We ran revPBE on Cs₂ZnGe₃S₈ (P2₁/c) (remark: it relaxed far from the starting structure) and found that its unit cell volume (Z = 4) is 1900 Å³.

We ran r2SCAN on WAlSi (Fdd2) and found that its unit cell volume (24 atoms) is 340.1 Å³.